Computed values

Hf6Ga2Si (space group P4/mmm) / r²SCAN / volume of the conventional unit cell: 191.0 Å³ / number of atoms in the cell: 9